Crystal; Symmetry; System; Functional; Cleavage energy E_cl [J/m²]
1T-HfS2; P-3m1; sheet, 1 layer; PET-MAD-S 1.6+D3(BJ) (machine-learned potential); 0.34